Simulation summary

formula; symmetry; theory; result
monoclinic double perovskite strontium cobalt tungstate; -; r²SCAN+U; "unit cell volume 250.0 Å³; number of atoms in the cell 20"
Ga2 Li6 S12 W1 Zn3; P222, No. 16; r²SCAN; unit cell volume (24 atoms) 489.8 Å³
As1 Cd1 Ga1 Se1; R3m, No. 160; GGA-PBEsol; unit cell volume (hexagonal axes, Z = 3) 301.9 Å³
Al1 In2 N1 P2; P3m1, No. 156; GGA-PBEsol; "unit cell volume 120.4 Å³; number of formula units Z 1"